Simulation summary

Li2MnW2O8 [P-1] by r2SCAN+U → net magnetic moment per formula unit 0.00 μB
Cu2Si2O7 [R3] by r2SCAN+U (remark: the magnetic order is undecided) → magnetic moment 2.00 μB per formula unit
Zr2Ga3Sb [Pmma] by r²SCAN → magnetic moment 0.00 μB per formula unit
Cu2MnSn [Fm-3m, no. 225] by r²SCAN → magnetic moment 4.14 μB per formula unit
chromium heminitride [P-31m, no. 162] by LDA → total spin moment per formula unit 0.00 μB
Fe7Co8Al [Pm-3m, no. 221] by r²SCAN → net moment 34.42 μB per formula unit
AcCuC [C2/m, no. 12] by r²SCAN → net magnetic moment 0.00 μB per formula unit
Th5Pb3B [P63/mcm] by r²SCAN → net moment 0.00 μB per formula unit
Ba3Nb16O23 [Cmmm, no. 65] by r²SCAN → total magnetic moment 0.00 μB/formula unit
La5Mo2O12 [C2, no. 5] by r2SCAN+U → net magnetic moment 0.00 μB per formula unit
FeCo2Zn [P4/mmm, no. 123] by PBE (remark: other calculations of this phase find no net moment) → total magnetic moment 5.03 μB per formula unit
Zr6SiTe2 [P-62m] by r²SCAN → total spin moment 1.11 μB/formula unit
zinc-blende cadmium(II) selenide by HSE06+D3 → net moment per formula unit 0.00 μB
La5GeS4 [I4/m, no. 87] by r2SCAN+rVV10 → net magnetic moment 0.00 μB per formula unit
Mo12Co3Ir [Fm-3] by r²SCAN (remark: another spin order may be lower) → net magnetic moment 6.89 μB per formula unit
PbSe2 [Pa-3] by r2SCAN+rVV10 → net magnetic moment 0.00 μB/formula unit
InMo6Se4S4 [P1, no. 1] by r2SCAN+rVV10 → net moment 0.00 μB per formula unit
SrAgGe2 [Pnma, no. 62] by r²SCAN → net magnetic moment 0.00 μB per formula unit
Co2NiPt3Cu6 [C2/m] by r2SCAN+rVV10 (remark: another spin order may be lower) → magnetic moment per formula unit 4.61 μB
SrBi2O3(TeO3) [Cmc21, no. 36] by r²SCAN → net magnetic moment 0.00 μB per formula unit
YCuO3 [Pnma] by SCAN → magnetic moment 0.00 μB per formula unit
Cu2CdSiTe2S2 [C2, no. 5] by HSE06+D3 → net moment 0.00 μB per formula unit
LiCaCd2F8 [Pmmm] by r²SCAN → net moment per formula unit 1.00 μB
ZrPt5As [P4/mmm, no. 123] by r²SCAN → total magnetic moment 0.00 μB per formula unit